| compound | symmetry | system | functional | remark | result |
|---|---|---|---|---|---|
| CaOCl | C2/m | sheet, 2-layer | MACE-MPA-0+D3(BJ) (machine-learned potential) | - | cleavage energy Ecl 0.23 J/m² |
| In0.625Al0.375As/In0.25Al0.6875Ga0.0625As on AlAs0.875Sb0.125(001) | - | - | HSE06+SOC | - | Ec(In0.25Al0.6875Ga0.0625As) - Ec(In0.625Al0.375As) 0.448 eV; Ev(In0.625Al0.375As) - Ev(In0.25Al0.6875Ga0.0625As) 0.280 eV; calculated band gap Eg of In0.625Al0.375As 1.19 eV; calculated band gap Eg of In0.25Al0.6875Ga0.0625As 1.92 eV |
| LiNb10O18 | P2_1/c | - | r2SCAN meta-GGA | - | Nb 4d PDOS at EF (states/eV/Nb atom) 0.57; O 2p PDOS at EF (states/eV/O atom) 0.042 |
| Sr2Fe3O6Te | I4/mmm | - | HSE06 hybrid DFT | - | calculated direct gap Eg^dir 2.54 eV; calculated band gap in the presence of spin-orbit coupling 2.17 eV; calculated density 3.93 g/cc |
| AuO | C2/m | - | r2SCAN+rVV10 | - | Pugh's ductility index (B/G) 4.10; longitudinal sound velocity 2.64 km/s; vt 1.13 km/s; Debye-averaged speed of sound 1.28 km/s; T_Debye 155 K; minimal lattice thermal conductivity (k_min) 0.45 W m-1 K-1 |
| Ni6ZnSn | P-6m2 | - | r2SCAN meta-GGA | - | magnetic moment 0.00 μB per atom |
| Fm-3m CsF(100) on P41212 SiO2(101), fit 3 | - | - | r2SCAN+rVV10 with HSE06 band edges | - | Ev(CsF) - Ev(SiO2) 1.21 eV; Ec(CsF) - Ec(SiO2) 0.998 eV |
| Sb3Te2 | R-3m | - | r2SCAN meta-GGA | - | rms electron velocity at the Fermi level 7.16 10⁵ m/s; ωp (E ∥ a) 4.81 eV; plasma energy along the b direction 4.81 eV; plasma frequency along the c axis 4.20 eV |
| C18H26K2N2O4S4 | P-1 | electrons | HSE06+SOC | - | peak relaxation-time-normalized power factor at 300 K 7.6 ×10¹⁰ W/(m K² s); peak relaxation-time-normalized power factor at 600 K 7.4 ×10¹⁰ W/(m K² s); peak relaxation-time-normalized power factor at 900 K 7.1 ×10¹⁰ W/(m K² s) |
| half-Heusler LuNiBi | - | - | r2SCAN+SOC | The undoped crystal's own electrons and holes change the coefficient by 10 μV/K or more up to 10¹⁹ per cm³ at 300 K, up to 10²⁰ at 600 K and up to 10²⁰ at 900 K, and the second set's often at heavier doping and lower temperature too. Those values, of which some even have their sign reversed, hang on the gap, and on giving electrons and holes the same relaxation time. HSE06 gives these bands a gap of 0.09 eV | intrinsic Seebeck coefficient at 300 K 18 μV K⁻¹; intrinsic Seebeck coefficient at 600 K -8 μV K⁻¹; intrinsic Seebeck coefficient at 900 K -18 μV K⁻¹ |
| ZrGe2O6 | P-31m | (11-22) face | r2SCAN+rVV10 | - | surface energy per unit area 1.71 J/m² |
| monoclinic Ga2O3 | - | Li at the Ga position complexed with C at the O position | r2SCAN meta-GGA | C_O–Li_Ga(+4) has rearranged away from the named sites | metastable E(4+/3+) - E_VBM 2.27 eV |